Simulation summary

formula  method  remark  result
monolayer SnS2/W (100)  r2SCAN+rVV10  the sheet didn't stay whole  work of separation without relaxation 8.342 J/m2; sheet-to-surface distance 1.387 angstrom; contact work function 4.191 eV; change in vacuum level upon adsorption of the 2D material 1.641 eV
monolayer ZrSe3/Tl (0001)  r2SCAN+rVV10  the sheet didn't stay whole  work of separation without relaxation 0.955 J/m2; sheet-to-surface distance 2.93 angstrom; contact work function 3.71 eV
monolayer MoSi2N4 on Pt(100)  r2SCAN+rVV10  -  work of separation without relaxation 0.575 J/m2; sheet-to-surface distance 2.97 angstrom; contact work function 5.795 eV; change in vacuum level upon adsorption of the 2D material -1.034 eV
monolayer MoTe2 on Pt(110)  r2SCAN+rVV10  -  work of separation without relaxation 1.749 J/m2; sheet-to-surface distance 2.333 angstrom; contact work function 5.407 eV; change in vacuum level upon adsorption of the 2D material -0.966 eV
monolayer WSSe (Se side down)/Ni (111)  r2SCAN+rVV10  -  work of separation without relaxation 1.022 J/m2; sheet-to-surface distance 2.374 angstrom; contact work function 4.992 eV; change in vacuum level upon adsorption of the 2D material -0.108 eV
monolayer GaS/HfTe2  r2SCAN+rVV10  -  work of separation without relaxation 0.216 J/m2; sheet-to-surface distance 3.63 angstrom; contact work function 4.87 eV; change in vacuum level upon adsorption of the 2D material -0.0602 eV
monolayer PdSe2/IrTe2  r2SCAN+rVV10  -  work of separation without relaxation 0.342 J/m2; sheet-to-surface distance 3.077 angstrom; contact work function 5.141 eV
monolayer PtSe2/TaC (100)  r2SCAN+rVV10  -  work of separation without relaxation 1.17 J/m2; sheet-to-surface distance 2.73 angstrom; contact work function 3.65 eV; change in vacuum level upon adsorption of the 2D material 1.01 eV